Ag3Au5Al6 (space group #38), pressure: 5 GPa; r2SCAN (remark: doubtful); D(E) averaged from about 0.4 eV below to about 0.4 eV above E_F: 0.181 states/eV per atom
Sc7Cl12 (space group #146); r2SCAN; magnetic moment: 0.00 μB per atom
AgRhMo2O8 (space group #164); r2SCAN; splitting of the top two valence bands: 0.04 eV
Na5Nd4Si4O16F (space group #82), substitutional Mg on the Na site, 8g site at (0.09, 0.39, 0.48), under growth conditions most favorable to the defect; r²SCAN with HSE06 band edges (remark: further charges may be stable); E_form at the VBM (q = +1): -3.07 eV; E_form at the VBM (q = -1): 8.93 eV
HfS2 (0001)/Bi2Se3 (0001) heterostructure; r²SCAN+rVV10 with HSE06 band edges; valence band lineup (HfS2 measured from Bi2Se3): -0.861 eV
Tl2AlGaS4 (space group #121); r2SCAN; wavenumber of the lowest-lying optical phonon at the Brillouin zone centre (negative if imaginary): -61.68 1/cm
MgHf3N (space group #63); the RPA on formation and cohesion (on r²SCAN's orbitals); RPA energy of formation ΔE_f: -0.65 eV atom⁻¹; atomisation energy per atom within the random phase approximation (RPA): 5.69 eV atom⁻¹
Li2IrCl6 (space group R-3); r²SCAN+rVV10; magnetization: 0.063 T; spin polarisation P(E_F): -100 %